Computed values

Q: What does PET-MAD-S 1.6 (machine-learned potential) give for BiGa4AlN6 (space group P3m1)?
A: The volume of the unit cell is 149.8 Å³ and the number of formula units Z is 1.

Q: What does MACE-MPA-0 (machine-learned potential) give for NbVPd2 (space group P4/mmm)?
A: The volume of the conventional unit cell is 61.52 Å³ and the number of atoms in the cell is 4.

Task: estimate the PET-OMAD-S (machine-learned potential) result for ZnZrSb2 (space group R3m).
Answer: unit-cell volume (hexagonal axes, 12 atoms) 367.1 Å³ and volume per atom 30.59 Å³

Q: What does LDA give for Ta2NbP3 (space group P-3m1)?
A: The cell volume (6 atoms) is 93.55 Å³.

Task: estimate the SCAN+rVV10 result for Ba2CdH6 (space group I4/mmm).
Answer: unit cell volume 262.1 Å³, number of formula units Z 2 and volume per atom 14.56 Å³

Task: estimate the PBEsol result for Co2IrCu2Al3 (space group Pmm2).
Answer: volume of the unit cell 96.61 Å³ and number of formula units Z 1

Q: What does PBEsol give for La3AsP (space group C2/m)?
A: The unit cell volume is 632.1 Å³, the number of atoms in the cell is 20 and the volume per atom is 31.60 Å³.

Task: estimate the r2SCAN result for Rb2CdO2 (space group Pbcn).
Answer: volume of the unit cell 423.8 Å³ and number of formula units Z 4

Task: estimate the r2SCAN result for Fe15Pd (space group Pm-3m).
Answer: cell volume V (Z = 1) 191.4 Å³

Q: What does PET-MAD-S 1.6 (machine-learned potential) give for WMoAgAl5 (space group P4/mmm)?
A: The conventional cell volume is 122.5 Å³, the number of formula units Z is 1 and the volume per atom is 15.31 Å³.

Q: What does PBE give for Ge5S2SeTe2 (space group I4mm)?
A: The unit cell volume is 488.9 Å³, the number of formula units Z is 2 and the volume per atom is 24.44 Å³.

Task: estimate the PBE result for CaGaScN2 (space group R3m).
Answer: volume of the unit cell (hexagonal axes) 217.6 Å³ and number of formula units Z 3

Task: estimate the vdW-DF3-opt2 result for BiAlO3 (space group R-3).
Answer: volume of the unit cell (hexagonal axes) 426.0 Å³ and number of atoms in the cell 30

Q: What does r2SCAN give for MgNiO3 (space group R-3)?
A: The volume of the conventional unit cell (hexagonal axes) is 278.4 Å³, the number of atoms in the cell is 30 and the volume per atom is 9.280 Å³.

Task: estimate the HSE03 result for Co3In2Ge2 (space group Immm).
Answer: cell volume V 207.3 Å³ and number of atoms in the cell 14

Q: What does r2SCAN give for NbV5Ru4 (space group P4/mmm)?
A: The cell volume V is 138.5 Å³ and the number of formula units Z is 1.